Simulation summary

We ran Boltzmann equation in r2SCAN on tetragonal Ag<sub>2</sub>ZnSiTe<sub>4</sub> [I-4] (temperature: 300) and found that its orientation-averaged phonon thermal conductivity at 300 K from r²SCAN Boltzmann transport calculations is 1.22 W/m-K, its lowest directional κ<sub>L</sub> at 300 K (r2SCAN, phonon BTE) is 1.22 W/m-K, its max-to-min anisotropy ratio of the phonon thermal conductivity at 300 K from r²SCAN BTE calculations is 1.00, its mean phonon Γ/ω at 300 K (r2SCAN BTE) is 3.81 % and its off-diagonal fraction κ<sub>OD</sub>/κ<sub>L</sub> at 300 K (BTE, r2SCAN) is 7.13 %.
We ran Boltzmann equation in r2SCAN on monoclinic Na<sub>2</sub>Co<sub>2</sub>GeO<sub>6</sub> [C2/m] (temperature: 300) and found that its orientation-averaged phonon thermal conductivity at 300 K from r²SCAN Boltzmann transport calculations is 14.36 W/m-K, its smallest principal value of the lattice thermal conductivity tensor at 300 K calculated with the r²SCAN functional is 4.61 W/m-K, its maximum-to-minimum directional phonon thermal conductivity ratio at 300 K from the r²SCAN functional is 4.4, its mean phonon Γ/ω (r2SCAN, 300 K) is 1.0 % and its off-diagonal fraction κ<sub>OD</sub>/κ<sub>L</sub> at 300 K (BTE, r2SCAN) is 2.95 %.
We ran Boltzmann equation in r2SCAN+rVV10 on rhombohedral Ge<sub>4</sub>Te<sub>3</sub>S [R-3m] (temperature: 300) and found that its orientation-averaged phonon thermal conductivity at 300 K from r²SCAN Boltzmann transport calculations is 3.11 W/m-K, its lowest directional κ<sub>L</sub> at 300 K (r2SCAN, phonon BTE) is 0.86 W/m-K, its max-to-min anisotropy ratio of the phonon thermal conductivity at 300 K from r²SCAN BTE calculations is 4.92, its mean phonon Γ/ω at 300 K (r2SCAN BTE) is 2.01 % and its off-diagonal fraction κ<sub>OD</sub>/κ<sub>L</sub> at 300 K (BTE, r2SCAN) is 5.29 %.